Calculated properties

crystal, system, theory, remark, result
amorphous Hf0.3333O0.6667, "O vacancy defect (Vac(O)), site-averaged", HSE, this method missed its lab check; a learned potential made the glass; only 3 of 12 sites gave a value, "vertical defect level above E_v, charge state +2 to +1 5.38 eV; vertical CTL (+2 → +1) depth from the CBM 0.20 eV"
amorphous La0.2Al0.2O0.6, "vanadium-on-Al substitution, site-averaged", HSE, this method missed its lab check; a learned potential made the glass; only 3 of 6 sites gave a value; often inside a band, "vertical defect level above E_v, charge state 0 to -1 5.85 eV; vertical CTL (0 → -1) depth from the CBM -0.52 eV"
amorphous Sr0.2Ti0.2O0.6, "H interstitial (H(i)), site-averaged", HSE, this method missed its lab check; a learned potential made the glass; only 3 of 6 sites gave a value, "vertical defect level above E_v, charge state 0 to +1 2.45 eV; vertical CTL (0 → +1) depth from the CBM 2.47 eV"
amorphous Zr0.3333O0.6667, "Co interstitial (Co(i)), site-averaged", HSE, this method missed its lab check; a learned potential made the glass, "vertical defect level above E_v, charge state +4 to +3 1.56 eV; vertical CTL (+4 → +3) depth from the CBM 3.65 eV; vertical defect level above E_v, charge state +3 to +2 2.66 eV; vertical CTL (+3 → +2) depth from the CBM 2.55 eV; vertical defect level above E_v, charge state +2 to +1 4.51 eV; vertical CTL (+2 → +1) depth from the CBM 0.71 eV"
amorphous Nb0.2857O0.7143, "Ga-on-Nb substitution (Ga(Nb)), site-averaged", HSE, this method missed its lab check; a learned potential made the glass; only 1 of 6 sites gave a value, "vertical defect level above E_v, charge state -4 to -3 1.54 eV; vertical CTL (-4 → -3) depth from the CBM 2.70 eV"
amorphous Zr0.1667Si0.1667O0.6667, "C-on-Si substitution (C(Si)), site-averaged", HSE, this method missed its lab check; a learned potential made the glass; only 3 of 6 sites gave a value, "vertical defect level above E_v, charge state +1 to 0 3.11 eV; vertical CTL (+1 → 0) depth from the CBM 2.52 eV; vertical defect level above E_v, charge state -1 to 0 1.63 eV; vertical CTL (-1 → 0) depth from the CBM 3.97 eV; vertical defect level above E_v, charge state -1 to -2 5.78 eV; vertical CTL (-1 → -2) depth from the CBM -0.19 eV"
amorphous Si4O5N2, "H on N's site, mean over sites", HSE, this method missed its lab check in oxides; a learned potential made the glass; HSE06 spreads holes too much in silica; only 1 of 6 sites gave a value, "vertical defect level above E_v, charge state -1 to 0 0.82 eV; vertical CTL (-1 → 0) depth from the CBM 4.26 eV"
amorphous Y0.4O0.6, "Ag interstitial (Ag(i)), site-averaged", HSE, this method missed its lab check; a learned potential made the glass, "vertical defect level above E_v, charge state +3 to +2 2.85 eV; vertical CTL (+3 → +2) depth from the CBM 2.31 eV; vertical defect level above E_v, charge state +2 to +1 2.60 eV; vertical CTL (+2 → +1) depth from the CBM 2.55 eV; vertical defect level above E_v, charge state 0 to +1 2.26 eV; vertical CTL (0 → +1) depth from the CBM 2.89 eV"